First-principles data

crystal, symmetry, system, method, remark, result
Br3 Mn1 Rb1, "P6_3/mmc, hexagonal", -, r2SCAN+U+rVV10, -, mean Mn spin moment together with the spin it induces in its surroundings 5 μB
MgZnGa4, Pmmm, -, r²SCAN, -, absorption cross section per unit volume of a small sphere in water from 400 to 700 nm 3.6 μm²/μm³; absorption cross section per unit volume of a small sphere in water from 700 to 1350 nm 1.2 μm²/μm³
Ba1 Mn1 O6 Te1, "P312, trigonal", at a temperature of 600 K, r2SCAN+U, -, heat-carrier mean free path (median) 11 nm; median group velocity of heat-carrying phonons 2.6 km/s; median lifetime of the phonons responsible for heat conduction 5.0 ps
B4 Ru1 Zr1, "Cmmm, orthorhombic", -, r²SCAN, -, calculated band-gap energy 0.00 eV
Al2 In6 P5 Sb3, "Pm, monoclinic", "V_In⁰ (site 6 of 6), 32 atoms per supercell", r2SCAN+D3(BJ)-ATM, "doubtful: the moment doesn't fit the electron count, so bands are partly filled on this k-mesh", net spin magnetisation per cell 1.222 μB; max. atomic spin moment ms 0.309 μB
Ca1 Mn1 O8 S2, "C2/m, monoclinic", cell parameters taken from CaCoS2O8, HSE, -, max. atomic spin moment ms 4.420 μB
Zn2(OH)3Cl, Pnma, -, r²SCAN, -, dNN(O–H) 0.97 Å; dNN(Zn–O) 2.05 Å; dNN(H–Cl) 2.27 Å
tetragonal ZnGeAs2(110) grown on tetragonal BaTiO3(110), -, -, r2SCAN+rVV10, -, work of separation 1.09 J/m^2; minimum interfacial distance 1.87 Å; dipole-induced potential shift at the interface 1.65 eV